Calculated properties

| compound | space group | system | functional | remark | result |
|---|---|---|---|---|---|
| PtLa2Si3 | P6/mmm | - | DFT (r2SCAN) | - | unscreened Drude plasma energy 2.92 eV; minimum unscreened plasma energy over polarizations 2.86 eV; lowest plasmon frequency 14.03 eV; solar absorptance of an opaque sample 51 %; daylight transmission at 10 nm thickness 25 %; bandwidth of hyperbolic dispersion 0.00 eV |
| InLa6Se5 | C2/m | - | r2SCAN+rVV10 | - | ratio of absorption cross-section to particle volume for a small sphere suspended in water at wavelengths of 400 to 700 nm 25 μm²/μm³; ratio of absorption cross-section to particle volume for a small sphere suspended in water at wavelengths of 700 to 1350 nm 13 μm²/μm³ |
| C16H10CdN4O2 | P-1 | - | r2SCAN+D3(BJ) | - | bulk modulus B 17 GPa |
| argutite (germanium(IV) oxide) | - | defect pair of an Al-for-Ge substitution and an Al-for-Ge substitution (Al(Ge)–Al(Ge)) | PBE0 | - | pairing energy (positive means attraction) for Al(Ge)⁰ + Al(Ge)⁰ ⇌ (Al(Ge)-Al(Ge))⁰ 0.26 eV; pairing energy (positive means attraction) for Al(Ge)⁻ + Al(Ge)⁰ ⇌ (Al(Ge)-Al(Ge))⁻ 0.25 eV; pairing energy (positive means attraction) for Al(Ge)⁻ + Al(Ge)⁻ ⇌ (Al(Ge)-Al(Ge))²⁻ -0.37 eV |
| MgRbAsI6 | P312 | H interstitial (H(i)) | hybrid DFT (HSE06) | - | (+/-) charge transition level above the VBM 1.36 eV; (+/-) charge transition level below the CBM 1.86 eV |
| 57.7PbO·19.4Bi2O3·22.9SiO2 glass | - | - | r2SCAN+rVV10 | a learned potential made the glass; the cells have voids; this method failed its lab check; its conductivities tend to be low | Allen–Feldman thermal conductivity κAF at T = 600 K 0.371 W/m·K |
| SnBa4GeSeS7 | P1 | - | r2SCAN+D3(BJ)-ATM | - | electron effective mass 0.55 m_e |
| Hf2V2N3 | I4/mmm | - | DFT-PBEsol | - | theoretical band gap Eg 0.00 eV |
| Bi2CaO4 | C2/c | Bi vacancy (V(Bi)), Wyckoff site 8f, x = 0.08, y = 0.26, z = 0.99 | r2SCAN with HSE06 band edges | further charges may be stable | unpaired electron number in the q = +2 state 1; unpaired electron number in the q = +1 state 2; unpaired electron number in the q = 0 state 1; unpaired electron number in the q = -1 state 0.00; unpaired electron number in the q = -2 state 1; unpaired electron number in the q = -3 state 0.00 |
| MgBaTe2O7 | Ama2 | C-for-O substitution (C(O)), Wyckoff position 4b at (0.25, 0.49, 0.96), most favourable chemical potential limit for the defect | r2SCAN with HSE06 band edges | further charges may be stable | defect formation energy with EF halfway between the VBM and CBM 5.54 eV |
| GaScNiO4 | Imma | - | r2SCAN+U | - | energy separation to the next valence band of the same spin 0.29 eV |
| CrIn2KCl6 | P2_1/c | - | r2SCAN+U+rVV10 | - | energy above the convex hull 52 meV per atom; calculated density 3.26 g/cm3 |
| Cr4CuTlSe8 | F-43m | - | DFT (r2SCAN) | - | bare plasma frequency ωpl 0.59 eV; RMS Fermi velocity 1.97 ×10⁵ m/s; bulk resistivity × electron mean free path 415 ×10⁻¹⁶ Ω m²; charge-current spin polarization Pj -72 % |
| BiAu2Y | Fm-3m | - | DFT (r2SCAN) | - | ratio of absorption cross-section to particle volume for a small sphere suspended in water at wavelengths of 400 to 700 nm 17 μm²/μm³; ratio of absorption cross-section to particle volume for a small sphere suspended in water at wavelengths of 700 to 1350 nm 4.1 μm²/μm³ |
| LaScAu4In2 | R-3m | - | DFT (r2SCAN) | metallic, and in good metals electrons carry most of the heat | Pugh's ratio B/G 3.92; vl 3.23 km s⁻¹; transverse acoustic velocity 1.41 km s⁻¹; Debye sound velocity vD 1.59 km s⁻¹; TD 170 K; minimum lattice thermal conductivity κ_min 0.44 W/m·K |
| Zn3Mg3S2Te4 | P3m1 | - | DFT-PBEsol | - | lowest q = 0 optical phonon frequency ν_opt (minus sign if imaginary) 21.50 cm⁻¹ |